* monoclinic AsTeSe₄ (space group C2/m): r2SCAN+rVV10 volume of the conventional unit cell (12 atoms) 300.7 Å³
* tetragonal ScAgSn₂ (space group P4/mmm): DFT (r2SCAN) volume of the conventional unit cell (Z = 1) 86.36 Å³
* trigonal ZnS (space group P3m1): Stillinger-Weber (force field) volume of the conventional unit cell 632.0 Å³, number of formula units Z 16
* HgZn5S6 (space group Pm): DFT-PBEsol volume of the conventional unit cell (Z = 1) 242.1 Å³
* rhombohedral TlLaTe₂ (space group R3̄m): r2SCAN+rVV10 volume of the conventional unit cell (hexagonal axes, 12 atoms) 448.1 Å³, volume per atom 37.34 Å³
* tetragonal LiBaBi (space group P4/nmm): hybrid DFT (HSE06) volume of the conventional unit cell (Z = 2) 195.2 Å³
* hexagonal Ta₄Pt₃ (space group P6/mmm): DFT-PBEsol volume of the conventional unit cell (7 atoms) 115.5 Å³
* tetragonal Fe₂Co₅Ga (space group I4/mmm): DFT-PBE volume of the conventional unit cell 184.8 Å³, number of atoms in the cell 16
* triclinic In₃GaPAs₃ (space group P1): DFT (r2SCAN) volume of the conventional unit cell 210.5 Å³, number of atoms in the cell 8, volume per atom 26.31 Å³
* Co4Sn5 (space group P-1): DFT (r2SCAN) volume of the conventional unit cell 1778 Å³, number of atoms in the cell 72, volume per atom 24.69 Å³
* trigonal Sn₃S₅Se (space group P3m1): PBE+D3(BJ) volume of the conventional unit cell 207.1 Å³, number of formula units Z 1
* triclinic In₈Ga₂₄BiP₃₁ (space group P1): r2SCANh volume of the conventional unit cell 1388 Å³, number of atoms in the cell 64